Crystal  Space group  System  Functional  Remark  Result
ZrGe2O6  Pbcn  -  r²SCAN  -  average volume per atom 9.9 Å3/atom
Ba₂Ag₃Au  #69  -  r²SCAN  -  Fermi-level density of states g(EF) in the presence of SOC 0.35 per eV per atom
Ba₄SrSn₅O₁₅(001) slab  #123  outermost layer SnO₂, subsurface BaO, SnO₂, BaO, SnO₂ and SrO, from the bulk band edges  r²SCAN  -  CBM depth below vacuum 4.27 eV
Rb₃Ag(101) slab  #11  -  r²SCAN  -  surface energy per unit area 0.09 J m-2
monoclinic Ta₂Se₃ (101̄) grown on cubic Rb₂Te (110)  -  -  r²SCAN+rVV10  this method failed a lab check: work of separation  work of separation 0.393 J m-2
CaCu3V4O12  R-3  -  HSE06  -  electron effective mass m* 1.00 m_0
BaAg2SiSTe3  P1  neutral S-on-Te antisite (site 2 of 3), 32-atom cell  PBEsol  -  average nearest-neighbor outward relaxation at the defect site -0.024 Å; maximum atomic displacement in the host lattice 0.183 Å
ZrPd₃In₂  #123  -  r²SCAN  -  ⟨q_Bader⟩(Zr) 1.73 e; ⟨q_Bader⟩(Pd) -0.88 e; ⟨q_Bader⟩(In) 0.46 e